DFT results

At the r²SCAN+DMFT at 600 K with a fixed double counting level, Ni₃Pt₄ (R3) shows a relative DMFT spectral weight of the magnetic ions at the poorer gap edge (taken as 0 for no gap or a gap set by a wide band) of 0.00 % and an electronic heat capacity coefficient by DMFT of 42 mJ/(mol K²).